DFT results

compound	space group	method	remark	electron effective mass [m_e]
monoclinic ordered Sn<sub>0.4</sub>Si<sub>0.3</sub>Ge<sub>0.3</sub>	Cm	DFT-r2SCAN	doubtful: the gap is so narrow that the bands may be inverted	0.14